Calculated properties

PrOs4As12 (Im-3)
functional: r2SCAN
D(EF) with spin-orbit interaction: 0.59 per eV per atom

CaTa4S8 (P63/mmc)
functional: r2SCAN
D(EF) with spin-orbit interaction: 0.29 per eV per atom
cohesive energy Ec including the spin-orbit interaction: 5.74 eV/atom

NbV4Ir5 (P4/mmm)
functional: r2SCAN
D(EF) with spin-orbit interaction: 0.78 per eV per atom
cohesive energy Ec including the spin-orbit interaction: 6.25 eV/atom

Tm2Au2Sn (P42/mnm)
functional: r2SCAN
D(EF) with spin-orbit interaction: 0.28 per eV per atom

NaPbCu2Cl6 (P1)
functional: r2SCAN+rVV10
D(EF) with spin-orbit interaction: 0.14 per eV per atom

Ti2CTe2 (P-3m1)
functional: r2SCAN+rVV10
D(EF) with spin-orbit interaction: 0.85 per eV per atom

BaPd2Bi2 (P21/m)
functional: r2SCAN+rVV10
D(EF) with spin-orbit interaction: 0.50 per eV per atom

EuPaAs2 (R-3m)
functional: r2SCAN+rVV10
D(EF) with spin-orbit interaction: 1.26 per eV per atom